DFT results

We ran rev-vdW-DF2 on Cs5P5Se12 [P-4, No. 81] and found that its unit cell volume is 1443 Å³ and its number of atoms in the cell is 44.
When M'-yttrium orthotantalate is calculated with MACE-MPA-0+D3(BJ) (machine-learned potential), the unit cell volume is 149.3 Å³ and the number of atoms in the cell is 12.
When Si5Sn [C222, No. 21] is calculated with r2SCAN, the unit-cell volume (24 atoms) is 533.2 Å³.
When zirconium nitride iodide [P42/nmc, No. 137] is calculated with r2SCAN+rVV10, the cell volume V (12 atoms) is 290.5 Å³.